r²SCAN run on ZnPd₅Se (P4/mmm, no. 123), neutral Va_Se, Se-rich finished: unrelaxed defect formation energy = 2.98 eV, net magnetic moment change Δμ = 0.0 μ_B
r²SCAN run on Al₉Fe₂ (P2₁/c, no. 14), neutral Va_Al, Wyckoff position 2a at (0, 0, 0), Al-rich limit finished: unrelaxed defect formation energy = 1.93 eV, net magnetic moment change Δμ = 1.5 μ_B
r²SCAN run on Al₁₈Mo₂Mg₃ (Fd3̄m, no. 227), neutral Va_Mo, Mo-rich finished: unrelaxed defect formation energy = 2.72 eV, net magnetic moment change Δμ = 0.0 μ_B
r²SCAN run on CuGa₂O₁₀Se₃ (Pmna, no. 53), neutral Va_Se, Wyckoff site 4h, x = 0, y = 0.05, z = 0.62, selenium-rich growth finished: unrelaxed defect formation energy = 7.76 eV, net magnetic moment change Δμ = 2 μ_B
r2SCAN+rVV10 run on InGeSe₃ (P3̄1m, no. 162), neutral Va_Se, Se-rich finished: unrelaxed defect formation energy = 2.41 eV, net magnetic moment change Δμ = 0.0 μ_B
r²SCAN run on La₂₁Mn₈C₁₂Bi₇ (Fm3̄m, no. 225), neutral Va_La, Wyckoff position 4a at (0, 0, 0), La-rich limit finished: unrelaxed defect formation energy = 1.46 eV, net magnetic moment change Δμ = 0.0 μ_B
r²SCAN run on AlInN₂ (Pmc2₁, no. 26), neutral Va_Al, Al-rich finished: unrelaxed defect formation energy = 10.45 eV, net magnetic moment change Δμ = 3 μ_B
r²SCAN run on antiperovskite InSc₃C, neutral Va_C, C-rich finished: unrelaxed defect formation energy = 2.59 eV, net magnetic moment change Δμ = 0.0 μ_B
r²SCAN run on Zn4SeS3 (P-43m), neutral S vacancy, S-rich finished: unrelaxed defect formation energy = 4.58 eV, net magnetic moment change Δμ = 0.0 μ_B
r²SCAN run on TiZr₃N₄ (R3̄m, no. 166), neutral Va_Ti, Ti-rich finished: unrelaxed defect formation energy = 4.20 eV
r²SCAN run on CuMg₄Y (Cmmm, no. 65), neutral Va_Cu, Cu-rich finished: unrelaxed defect formation energy = 1.00 eV, net magnetic moment change Δμ = 0.0 μ_B
r²SCAN run on BaBiO3 (Pm-3m), neutral Ba vacancy, Ba-rich (remark: Another defect let the crystal relax to a form that is 4 meV per atom lower, so the crystal may be unstable, though in a metal so small a gain may come from the sampling of k-points) finished: unrelaxed defect formation energy = 7.24 eV
r2SCAN+rVV10 run on beta-tellurium dioxide (Pbca, no. 61), neutral Va_O, 8c position, (x, y, z) = (0.14, 0.17, 0.97), oxygen-rich environment finished: unrelaxed defect formation energy = 3.23 eV, net magnetic moment change Δμ = 0.0 μ_B
r²SCAN run on WLu₂O₆ (P2/c, no. 13), neutral Va_Lu, Wyckoff site 4g, x = 0.3, y = 0.32, z = 0.92, lutetium-rich environment finished: unrelaxed defect formation energy = 15.70 eV, net magnetic moment change Δμ = 1 μ_B
r²SCAN run on BaB2S3O13 (Pnma), neutral B vacancy, B-rich finished: unrelaxed defect formation energy = 11.29 eV, net magnetic moment change Δμ = 1 μ_B
r²SCAN run on nordenskiöldine (CaSnB₂O₆), neutral Va_Sn, Sn-rich finished: unrelaxed defect formation energy = 13.26 eV, net magnetic moment change Δμ = 2 μ_B
r²SCAN run on LiMg2Tl (Fm-3m), neutral Tl vacancy, Tl-rich finished: unrelaxed defect formation energy = 1.72 eV
r²SCAN run on ZnMn₃C (Pm3̄m, no. 221), neutral Va_Zn, Zn-rich finished: unrelaxed defect formation energy = 2.87 eV, net magnetic moment change Δμ = 0.8 μ_B
r²SCAN run on ZnBaPF (P4/nmm, no. 129), neutral Va_F, F-rich finished: unrelaxed defect formation energy = 6.24 eV
r²SCAN run on RuRhS₄ (P2₁/c, no. 14), neutral Va_Rh, Rh-rich finished: unrelaxed defect formation energy = 0.61 eV, net magnetic moment change Δμ = 2.1 μ_B
r²SCAN run on Cu₂La₂O₅ (Pbam, no. 55), neutral Va_O, Wyckoff site 4g, x = 0.21, y = 0.4, z = 0, oxygen-rich environment finished: unrelaxed defect formation energy = 3.63 eV, net magnetic moment change Δμ = 0.0 μ_B